DFT results

monoclinic Ag1 La1 Te2 (P2/m, #10); r2SCAN+rVV10; total spin moment per formula unit: 0.00 μB
rhombohedral N1 Zr7 (R-3, #148); DFT-r2SCAN; total spin moment per formula unit: 0.00 μB
orthorhombic Fe2 Ni1 Pd3 Pt2 (Amm2, #38); DFT-PBEsol (remark: another spin order may be lower); net moment: 7.73 μB per formula unit
monoclinic Cr4 Ga3 Mn2 N3 (C2/c, #15); DFT-r2SCAN; magnetic moment: 0.00 μB per formula unit
cubic Bi3 Cu3 O11 (Pn-3, #201); DFT-r2SCAN; magnetic moment per formula unit: 4.00 μB
cubic Ga1 Mg1 Rh1 Ti1 (F-43m, #216); r2SCAN+rVV10; net moment per formula unit: 0.00 μB
NaTcO3 (Pnma); DFT-r2SCAN; magnetic moment per formula unit: 0.00 μB
trigonal Ag1 Co1 Ru2 (P3m1, #156); DFT-PBEsol (remark: another spin order may be lower); total spin moment: 1.40 μB/formula unit
cubic Bi4 Ce3 Pd3 (I-43d, #220); r2SCAN+rVV10; net magnetic moment: 0.81 μB per formula unit
orthorhombic La2 N5 W1 Y1 (Fmmm, #69); r2SCAN+rVV10; net moment: 0.00 μB per formula unit
monoclinic Cd1 Na2 Se4 U1 (P2/m, #10); r2SCAN+rVV10; magnetic moment per formula unit: 2.0 μB
tetragonal Ag4 Te3 Tl1 (P4/mmm, #123); DFT-PBEsol; net magnetic moment per formula unit: 0.00 μB
tetragonal Fe1 Gd2 S5 Sr1 (I4/mcm, #140); PBE+U (remark: another spin order may be lower); magnetic moment: 18.0 μB/formula unit
TiW4As4 (I4/m); DFT-r2SCAN; magnetic moment: 0.00 μB/formula unit
orthorhombic Co3 Ga1 In2 Sc6 (Cmmm, #65); DFT-r2SCAN (remark: another spin order may be lower); net moment: 2.85 μB per formula unit
ThCr4Al8 (I4/mmm); DFT (LDA); net moment per formula unit: 0.00 μB